{"compound": "InAlAs₂(001) contacted by Ti₅Sn₃", "method": "r2SCAN with HSE06 band edges", "remark": "this method failed its lab check", "electron barrier height [eV]": 0.43, "hole barrier height [eV]": 0.93}
{"compound": "WCu3", "space_group": "P4/mmm", "method": "BEEF-vdW", "density of states within about 0.2 eV of the Fermi energy [states/eV per atom]": 0.556, "Fermi-surface average of vF [10⁵ m/s]": 4.803}
{"compound": "β-ThCl₄", "method": "r2SCAN+rVV10", "absolute value of eQV_zz/h at the chlorine nucleus [MHz]": 10.9, "highest Cl NQR frequency [MHz]": 5.45}
{"compound": "LiBa3Nb2O9", "space_group": "P-3m1", "system": "neutral Li-on-Nb antisite, 30-atom cell, from the pure elements", "method": "DFT-r2SCAN", "formation energy [eV]": 13.38}